{"formula": "NiVGe", "sg": "P-6m2", "xc": "OFR2", "theoretical bandgap energy [eV]": 0.0}
{"formula": "Mg2SiGeP3Bi", "sg": "P1", "xc": "hybrid DFT (HSE06)", "theoretical bandgap energy [eV]": 1.5}
{"formula": "AgY3Mg2 (110)", "sg": "P4/mmm", "case": "5.2-Å-thick slab", "xc": "hybrid DFT (HSE06)", "theoretical bandgap energy [eV]": 0.0}
{"formula": "ZnNiSi", "sg": "Imma", "case": "fixed NiZnGa cell", "xc": "DFT (r2SCAN)", "theoretical bandgap energy [eV]": 0.0}